Computed values

Within rev-vdW-DF2, Zr3SSe2Te3 [P3m1, no. 156] is found to have a unit cell volume (Z = 1) of 244.5 Å³.

MoV2Te4 [C2/m, no. 12] was studied in PBEsol (remark: doubtful), where its unit-cell volume (Z = 2) equals 315.0 Å³.

TiW [Cmmm, no. 65] was studied in EAM (force field), where its unit cell volume (4 atoms) equals 67.16 Å³.

HfMoCN [P3m1] was studied in PET-OMat-S (machine-learned potential), where its conventional cell volume (8 atoms) equals 91.41 Å³.